Calculations on Sc3Te2Se (P-3m1) (-4.5% uniaxial strain along [0001], other dimensions held) with PBEsol yield a min. optical phonon freq. at Γ (imag. as negative) of 109.9 cm^-1. Calculations on AsMgPPb (I212121) with PET-MAD-S 1.6 (machine-learned potential) yield a min. optical phonon freq. at Γ (imag. as negative) of 54.57 cm^-1. Calculations on AgI6InNaY (R3) (-2% biaxial strain in the (0001) plane) with PBEsol yield a min. optical phonon freq. at Γ (imag. as negative) of 23.95 cm^-1. Calculations on CdMgS2Se2Zn2 (C2) (-1.5% biaxial strain in the (001) plane) with PBEsol yield a min. optical phonon freq. at Γ (imag. as negative) of 62.07 cm^-1. Calculations on BaCa2SeO6 (R-3) with PBE0 yield a min. optical phonon freq. at Γ (imag. as negative) of 93.07 cm^-1. With PBEsol, we obtain for magnesium cadmium telluride (MgCdTe2) (P-4m2) (+1.5% biaxial strain in the (001) plane) a min. optical phonon freq. at Γ (imag. as negative) of 42.48 cm^-1, a directionally averaged lattice thermal conductivity κL at 300 K of 5.371 W m⁻¹ K⁻¹, a basal-plane (⊥ c) lattice thermal conductivity at T = 300 K of 5.582 W m⁻¹ K⁻¹, a c-axis lattice thermal conductivity at 300 K of 4.949 W m⁻¹ K⁻¹ and a directionally averaged lattice thermal conductivity at 300 K without isotope scattering of 5.480 W m⁻¹ K⁻¹. With r2SCAN, we obtain for Pd5Sn (R32) (on the lattice of Au5Sn) a min. optical phonon freq. at Γ (imag. as negative) of 23.60 cm^-1. With r2SCAN+D3(BJ)-ATM, we obtain for Ba2CdO6Te (R-3) (+3.6% biaxial strain in the (0001) plane) a min. optical phonon freq. at Γ (imag. as negative) of 92.73 cm^-1, a mean clamped-ion dielectric constant of 4.202 and a long-wavelength index of refraction (isotropic average) of 2.050. With PBEsol, we obtain for chalcopyrite-type zinc silicon phosphide (-2% uniaxial strain along [110]) a min. optical phonon freq. at Γ (imag. as negative) of 99.20 cm^-1. Calculations on ruthenium tin phosphide (Ru6Sn5P) (Immm) with PET-OMat-S (machine-learned potential) yield a min. optical phonon freq. at Γ (imag. as negative) of -107.8 cm^-1. Calculations on Ta2Nb7 intermetallic (C2/m) with HSE06 yield a min. optical phonon freq. at Γ (imag. as negative) of 66.37 cm^-1. Calculations on zinc-blende SiGe (F-43m) (+0.75% uniaxial strain along [110]) with r2SCAN yield a min. optical phonon freq. at Γ (imag. as negative) of 412.2 cm^-1, a directionally averaged lattice thermal conductivity κL at 300 K of 127.3 W m⁻¹ K⁻¹ and a directionally averaged lattice thermal conductivity at 300 K without isotope scattering of 192.7 W m⁻¹ K⁻¹. With MACE-MPA-0 (machine-learned potential), we obtain for CN2OSr2 (R-3m) a min. optical phonon freq. at Γ (imag. as negative) of 57.98 cm^-1. With r2SCAN+D3(BJ), we obtain for anti-CdCl2-type caesium oxide (+3% biaxial strain in the (0001) plane) (remark: doubtful: it relaxed to a cell whose proportions differ from the given one's by over 8%) a min. optical phonon freq. at Γ (imag. as negative) of 56.22 cm^-1. Calculations on Cd4HgSSe4 (R3m) (+1.6% biaxial strain in the (0001) plane) with PBEsol yield a min. optical phonon freq. at Γ (imag. as negative) of 20.62 cm^-1. Calculations on magnesium zinc sulfide (MgZnS2) (I-42d) (+3% uniaxial strain along [110]) with HSE06 yield a min. optical phonon freq. at Γ (imag. as negative) of 105.4 cm^-1.